First-principles data

1. tetragonal Al6 Nb1 Ti1 [P4/mmm, no. 123]: DFT (r2SCAN) electrons per atom (filled shells, Ti 3d) 3.2, band centre from the Fermi level (filled shells, Ti 3d) -1.45 eV, electrons per atom (filled shells, Nb 4d) 4.7, band centre from the Fermi level (filled shells, Nb 4d) -2.21 eV, electrons per atom (filled shells, Al 3p) 2.1, band centre from the Fermi level (filled shells, Al 3p) -3.68 eV
2. (01-1) triclinic Cu3 Fe4 O24 V6 surface [P1, no. 1], O-terminated, with a half-occupied layer of Cu2O2 and VO2 beneath, from the bulk band edges: r²SCAN+U surface ionization energy 6.91 eV
3. tetragonal copper nitroprusside (FeCuC5N6O): DSH net moment 0.07 μB per atom
4. Ba(N3)Cl [P21/m]: DFT (r2SCAN) shear modulus 19 GPa, Young's modulus 49 GPa